Computed values

With r²SCAN+rVV10, we obtain for P63/mcm Zr5Si3(0001) on Fd-3m Ge(111) (remark: this method failed a lab check: work of separation) a work of separation of 2.75 J/m².
With r²SCAN+rVV10, we obtain for a ScPdSb(110) (F-43m)/BN(110) (F-43m) junction a work of separation of 1.28 J/m², a shortest distance across of 2.16 Å and an interface dipole of -0.706 eV.
With r²SCAN+rVV10, we obtain for an Al(100) (Fm-3m)/ZnAl₂O₄(110) (Fd-3m) junction, coincidence cell 4 (remark: this method failed a lab check: work of separation) a work of separation of 1.38 J/m².
With r²SCAN+rVV10, we obtain for Fm-3m TaN(100) on P63/mmc BN(0001) (remark: this method failed a lab check: work of separation) a work of separation of 0.528 J/m².
With r²SCAN+rVV10, we obtain for a Hf(0001) (P6₃/mmc)/Co₂MnSn(111) (Fm-3m) junction a work of separation of 5.09 J/m², a shortest distance across of 2.26 Å and a contact potential of 0.528 eV.
Calculations on C2/c SrGa4O7(110) on Fm-3m BaO(100) with r²SCAN+rVV10 yield a work of separation of 1.47 J/m², a shortest distance across of 1.83 Å and an interface dipole of 1.62 eV.
Calculations on a Cu(111) (Fm-3m)/Sb₂Te₃(0001) (R-3m) junction with r²SCAN+rVV10 (remark: this method failed a lab check: work of separation) yield a work of separation of 1.11 J/m².
With r²SCAN+rVV10, we obtain for a Gd₃NbO₇(100) (Cmcm)/ZrCoBi(110) (F-43m) junction a work of separation of 1.50 J/m², a shortest distance across of 1.99 Å and an interface dipole of -1.84 eV.
With r²SCAN+rVV10, we obtain for a Rh(111) (Fm-3m)/Nb₅Ge₃(110) (I4/mcm) junction a work of separation of 4.87 J/m², a shortest distance across of 2.40 Å and a contact potential of 1.34 eV.
With r²SCAN+rVV10, we obtain for P213 FeSi(100) on Fm-3m GeTe(100) a work of separation of 2.12 J/m², a shortest distance across of 2.43 Å and an interface dipole of 0.15 eV.
With r²SCAN+rVV10, we obtain for I4/mmm Bi2O2Se(101) on R-3m RbPrSe2(0001) a work of separation of 0.27 J/m² and a shortest distance across of 2.71 Å.
With r²SCAN+rVV10, we obtain for F-43m CdSe(110) on Fd-3m La2Hf2O7(110) a work of separation of 0.50 J/m², a shortest distance across of 2.19 Å and an interface dipole of 0.96 eV.
With r²SCAN+rVV10, we obtain for a TaTe₂(20-1) (C2/m)/Ta₂O₅(100) (C2/c) junction (remark: this method failed a lab check: work of separation) a work of separation of 0.330 J/m².
Calculations on R-3m SnSb2Te4(0001) on C2/c BiVO4(010) with r²SCAN+rVV10 yield a work of separation of 0.32 J/m², a shortest distance across of 3.11 Å and an interface dipole of -0.59 eV.
With r²SCAN+rVV10, we obtain for P4/mmm FeNi(001) on C2/m Nb2Se(001) a work of separation of 2.25 J/m², a shortest distance across of 2.38 Å and a contact potential of 0.88 eV.
Calculations on an InGaP₂(001) (P-4m2) [zincblende (100)]/PdS₂(001) (Pbca) junction with r²SCAN+rVV10 yield a work of separation of 0.60 J/m², a shortest distance across of 2.87 Å and an interface dipole of -0.27 eV.
With r²SCAN+rVV10, we obtain for a LaInO₃(001) (Pnma)/LaYO₃(100) (Pnma) junction a work of separation of 2.49 J/m², a shortest distance across of 2.12 Å and an interface dipole of -0.02 eV.
With r²SCAN+rVV10, we obtain for a TiC(100) (Fm-3m)/HfSiO₄(110) (I4₁/amd) junction (remark: this method failed a lab check: work of separation) a work of separation of 0.908 J/m².
With r²SCAN+rVV10, we obtain for P63/mmc Pr(0001) on P-3m1 BaMg2Sb2(0001) (remark: this method failed a lab check: work of separation) a work of separation of 1.46 J/m².
Calculations on an Ag(111) (Fm-3m)/LaPt₂(111) (Fd-3m) junction with r²SCAN+rVV10 yield a work of separation of 2.50 J/m², a shortest distance across of 2.78 Å and a contact potential of 0.801 eV.
Calculations on an Al₂O₃(100) (C2/m)/GaAs(100) (F-43m) junction with r²SCAN+rVV10 yield a work of separation of 0.468 J/m², a shortest distance across of 2.18 Å and an interface dipole of -0.877 eV.
Calculations on Pmc21 AlInN2(110) [wurtzite (10-10)] on P-3m1 Ag2BaS2(10-11) with r²SCAN+rVV10 yield a work of separation of 1.10 J/m², a shortest distance across of 2.22 Å and an interface dipole of 0.90 eV.
Calculations on a Pt(110) (Fm-3m)/Hf₅Ge₃(10-10) (P6₃/mcm) junction with r²SCAN+rVV10 yield a work of separation of 5.81 J/m², a shortest distance across of 2.46 Å and a contact potential of 1.69 eV.
Calculations on the Mg-terminated KMgF₃(001)–Pt(001) interface with r²SCAN+rVV10 (remark: this method failed a lab check: a work of adhesion's change between two substrates) yield a work of separation of 0.60 J/m², a work of adhesion (at most twice the metal's surface energy) of 0.60 J/m² and a contact angle of 140 degrees.
Calculations on C2/m Pt3Si(10-1) on Fm-3m CsH(110) with r²SCAN+rVV10 (remark: this method failed a lab check: work of separation) yield a work of separation of 1.44 J/m².
Calculations on a HfN(100) (Fm-3m)/Lu₂O₃(100) (Ia-3) junction with r²SCAN+rVV10 (remark: this method failed a lab check: work of separation) yield a work of separation of 1.50 J/m².
With r²SCAN+rVV10, we obtain for a Be(0001) (P6₃/mmc)/TiSi₂(001) (Fddd) junction a work of separation of 2.80 J/m², a shortest distance across of 2.20 Å and a contact potential of 1.68 eV.
With r²SCAN+rVV10, we obtain for a Sn(100) (I4₁/amd)/WTe₂(001) (Pmn2₁) junction, coincidence cell 2 a work of separation of 0.436 J/m², a shortest distance across of 3.21 Å and a contact potential of -0.611 eV.
With r²SCAN+rVV10, we obtain for a Ti₂AlC(0001) (P6₃/mmc)/Ba₂HfS₄(001) (I4/mmm) junction (remark: this method failed a lab check: work of separation) a work of separation of 1.77 J/m².
With r²SCAN+rVV10, we obtain for a RbF(100) (Fm-3m)/SrSe(100) (Fm-3m) junction a work of separation of 0.335 J/m², a shortest distance across of 2.52 Å and an interface dipole of -2.49 eV.
Calculations on an Al(100) (Fm-3m)/TaO₂(110) (P4₂/mnm) junction, coincidence cell 3 with r²SCAN+rVV10 yield a work of separation of 1.72 J/m², a shortest distance across of 1.78 Å and a contact potential of 0.248 eV.
With r²SCAN+rVV10, we obtain for a Nb₅Si₃(101) (I4/mcm)/WN(0001) (P-6m2) junction a work of separation of 5.97 J/m², a shortest distance across of 2.52 Å and a contact potential of -1.35 eV.